r²SCAN predicts that tetragonal Pd$_{12}$Mn$_{3}$Cr (space group P4/mmm) has a total magnetic moment of 0.00 μB/formula unit.
r²SCAN predicts that SrCrTeO6 (space group P312) has a total magnetic moment of 0.00 μB/formula unit.
DFT-LDA gives La4FeSb2Se10 (space group Pbcm) (remark: in its own antiferromagnetic order) a total magnetic moment of 0.00 μB/formula unit.
vdW-DF2 predicts that Sc2Co (space group I4/mcm) has a total magnetic moment of 0.00 μB/formula unit.
r²SCAN gives rhombohedral Nb$_{3}$ScO$_{6}$ (space group R$\bar{3}$) a total magnetic moment of 0.00 μB/formula unit.
MS-PBEl predicts that tetragonal Sn$_{2}$InNi$_{9}$ (space group P4/mmm) has a total magnetic moment of 1.42 μB/formula unit.
r2SCAN+rVV10 predicts that monoclinic CuCF$_{6}$ (space group C2/m) has a total magnetic moment of 0.00 μB/formula unit.
r2SCAN+rVV10 predicts that trigonal CdHg$_{4}$Te$_{5}$ (space group P3m1) has a total magnetic moment of 0.00 μB/formula unit.
SCAN+rVV10 gives rhombohedral In$_{4}$CrMgSe$_{8}$ (space group R3m) (remark: another spin order may be lower) a total magnetic moment of 3.65 μB/formula unit.
r²SCAN predicts that orthorhombic TaZr$_{3}$N$_{2}$ (space group Cmcm) has a total magnetic moment of 0.00 μB/formula unit.
GGA-PBEsol predicts that hexagonal IrTc$_{3}$Y$_{2}$ (space group P6$_{3}$/mmc) has a total magnetic moment of 0.00 μB/formula unit.
r²SCAN predicts that cubic Li$_{2}$NaN (space group Fm$\bar{3}$m) has a total magnetic moment of 0.00 μB/formula unit.